DFT results

## SrPd2BiP (I4mm)
PBEsol results
unit cell volume (Z = 2): 212.6 Å³
volume per atom: 21.26 Å³

## Sr2ZrPbO6 (P4/mmm)
PBEsol results
volume of the conventional unit cell (Z = 1): 145.8 Å³

## Fe2Co5Ni2Si (P4/mmm)
PBEsol results
unit-cell volume (10 atoms): 100.5 Å³

## KZn2Al2 (I4/mmm)
PBEsol results
unit cell volume (10 atoms): 213.3 Å³
volume per atom: 21.33 Å³

## Ti3N (Cmmm)
r²SCAN+D3(BJ)-ATM results
unit cell volume (Z = 2): 108.3 Å³

## Cd2Hg2ZnS5 (Imm2)
PET-OMat-S (machine-learned potential) results
volume of the unit cell: 503.5 Å³
number of formula units Z: 2

## Lu(SeO3)F (P21/m)
r2SCAN results
volume of the conventional unit cell: 193.0 Å³
number of formula units Z: 2

## In5PAs4 (R3m)
SevenNet-0+D3(BJ) (machine-learned potential) results
unit cell volume (hexagonal axes): 832.8 Å³
number of formula units Z: 3
volume per atom: 27.76 Å³